Simulation summary

Formula	Space group	Theory	Result
InGa3As2P2	#25	WC	cell volume V 183.2 Å³; number of formula units Z 1
Pd2AuCu3Sn6	#146	DFT (r2SCAN)	cell volume V (hexagonal axes) 714.7 Å³; number of formula units Z 3; volume per atom 19.85 Å³
stishovite (SiO2)	-	PBEsol+D3(BJ)	cell volume V (6 atoms) 46.82 Å³
rhombohedral perovskite BiAlO3	-	MACE-MPA-0 (machine-learned potential)	cell volume V (hexagonal axes) 348.4 Å³; number of atoms in the cell 30
MoNi4Rh4	#139	DFT (PBE)	cell volume V (Z = 2) 230.8 Å³
K2ZnF4	I4/mmm	DFT (r2SCAN)	cell volume V 213.7 Å³; number of atoms in the cell 14; volume per atom 15.27 Å³
LuSi2NbO8	I-4m2	MACE-MPA-0+D3(BJ) (machine-learned potential)	cell volume V 263.8 Å³; number of formula units Z 2
LaAgMgSe3	Pc	r2SCAN+rVV10	cell volume V (Z = 12) 1801 Å³
Li2Si2O5·10H2O	#5	r2SCAN+rVV10	cell volume V (Z = 2) 580.3 Å³
W2MoSe3STe2	#8	HSE06+D3	cell volume V 383.8 Å³; number of atoms in the cell 18
CsRb3I4	#65	r2SCAN+rVV10	cell volume V 810.6 Å³; number of formula units Z 2
ScHf5C6	#12	DFT (r2SCAN)	cell volume V (24 atoms) 300.2 Å³
PbSnO3	#99	rev-vdW-DF2	cell volume V 69.93 Å³; number of formula units Z 1
Ta3CN2	#38	DFT (r2SCAN)	cell volume V 139.4 Å³; number of formula units Z 2
ScInGa2O6	#146	DFT (PBEsol)	cell volume V (hexagonal axes, 30 atoms) 325.4 Å³
MgScPtCu	#216	PET-MAD-S 1.6 (machine-learned potential)	cell volume V 260.2 Å³; number of formula units Z 4; volume per atom 16.26 Å³
TiNb3O6	R-3	DFT (PBE)	cell volume V (hexagonal axes) 796.2 Å³; number of formula units Z 6
RbBaAlTe3	#63	r2SCAN+rVV10	cell volume V 969.8 Å³; number of formula units Z 4
IrBeB	#129	r2SCAN+rVV10	cell volume V (6 atoms) 57.24 Å³
Sr5Ca3Nb8Si4O28	P1	DFT (r2SCAN)	cell volume V 635.5 Å³; number of atoms in the cell 48; volume per atom 13.24 Å³
FeRhSi2	#123	hybrid DFT (HSE06)	cell volume V (4 atoms) 47.51 Å³
Li2B2O	#166	DFT (PBE)	cell volume V (hexagonal axes) 113.4 Å³; number of atoms in the cell 15; volume per atom 7.560 Å³
Ni5Pt6Sn	#71	DFT (r2SCAN)	cell volume V (Z = 2) 331.7 Å³
BiScO4	#109	DFT (r2SCAN)	cell volume V (Z = 4) 311.0 Å³
Na2PbS2	#164	DFT-LDA	cell volume V 114.9 Å³; number of formula units Z 1
Ca3N2	#164	hybrid DFT (HSE06)	cell volume V (Z = 1) 86.18 Å³; volume per atom 17.24 Å³
GaAlP2	#8	GFN1-xTB (tight binding)	cell volume V (24 atoms) 526.3 Å³
Li2PbGeS4	#121	DFT-LDA	cell volume V 314.2 Å³; number of formula units Z 2
TiNbOsB2	#58	DFT (r2SCAN)	cell volume V 230.2 Å³; number of atoms in the cell 20
beta1-Ni3Si	-	DFT (PBEsol)	cell volume V (Z = 1) 41.46 Å³; volume per atom 10.36 Å³
LaRhPtAs2	#129	DFT (r2SCAN)	cell volume V (10 atoms) 192.6 Å³; volume per atom 19.26 Å³
Mn2Ni3AlS8	#166	HISS	cell volume V (hexagonal axes, 42 atoms) 744.6 Å³; volume per atom 17.73 Å³